| crystal | space group | functional | lattice thermal conductivity along a at 300 K by the Boltzmann equation in r2SCAN [W/(m K)] | lattice thermal conductivity along b at 300 K by the Boltzmann equation in r2SCAN [W/(m K)] | lattice thermal conductivity along c at 300 K by the Boltzmann equation in r2SCAN [W/(m K)] | free path beyond which half of the heat is carried at 300 K by the Boltzmann equation in r2SCAN [nm] | mean lattice thermal conductivity with one isotope of each element at 300 K by the Boltzmann equation in r2SCAN [W/(m K)] | share of the heat-carrying phonons' scattering that is by four-phonon collisions at 300 K by the Boltzmann equation in r2SCAN [%] |
|---|---|---|---|---|---|---|---|---|
| calcium mercury oxide CaHgO$_{2}$ | R-3m | DFT-r2SCAN | 14.49 | 14.49 | 21.53 | 52.7 | 17.11 | 6.6 |
| calcium zinc oxide Ca$_{3}$ZnO$_{4}$ | R-3c | DFT-r2SCAN | 1.76 | 1.76 | 2.34 | 1.6 | 1.96 | 17.5 |
| Cd$_{4}$Te$_{3}$Se | Pmm2 | r2SCAN+rVV10 | 3.91 | 3.47 | 3.60 | 126.5 | 3.69 | 30.3 |